Calculated properties

| crystal | space group | theory | net magnetic moment [μB per formula unit] |
|---|---|---|---|
| Fe7Al | I4/mmm | hybrid DFT (HSE06) | 18.60 |
| SrCaGe | Pnma, #62 | DFT (r2SCAN) | 0.00 |
| Heusler Ni2MnSn | Fm-3m | DFT (r2SCAN) | 4.43 |
| Hg5Te4S | R3m, #160 | DFT (r2SCAN) | 0.00 |